Calculated properties

r2SCAN run on BaSrSF2 [P3m1] finished: total spin moment = 0.00 μB/formula unit
r2SCAN+rVV10 run on Pb2(SeO3)F2 [Cm] finished: total spin moment = 0.00 μB/formula unit
HSE06 run on L10 CrPt finished: total spin moment = 0.00 μB/formula unit
r2SCAN run on Sr2ScRuO6 [C2/m] (remark: other calculations of this phase find no net moment) finished: total spin moment = 3.0 μB/formula unit
LDA+U run on MnPtBr6 [R-3] finished: total spin moment = 0.00 μB/formula unit
vdW-DF3-opt2 run on orthorhombic gadolinium scandium oxide (remark: in its own antiferromagnetic order) finished: total spin moment = 0.00 μB/formula unit
LDA run on TiIr2RhAl4 [R-3m] (remark: not the ground state) finished: total spin moment = 0.58 μB/formula unit
HSE06 run on CuGaSi2As4 [I-4] finished: total spin moment = 0.00 μB/formula unit
r2SCAN+U run on AgMnVO4 [Pnma] finished: total spin moment = 0.00 μB/formula unit
r2SCAN+D4 run on BiPtTe [P3m1] finished: total spin moment = 0.00 μB/formula unit
PBE run on Mg2NiGe [I4/mmm] finished: total spin moment = 0.00 μB/formula unit
B3LYP run on rutile-type silicon(IV) oxide finished: total spin moment = 0.00 μB/formula unit
LDA run on TiIrCoNi [Pmmm] finished: total spin moment = 0.26 μB/formula unit
r2SCAN run on Ti2Cu3Al [P63/mmc] finished: total spin moment = 3.09 μB/formula unit
r2SCAN+rVV10 run on Na2NiRh3Si4 [Pmm2] finished: total spin moment = 0.00 μB/formula unit
OFR2 run on Mn3PtPd2 [P4/mmm] (remark: not the ground state) finished: total spin moment = 13.33 μB/formula unit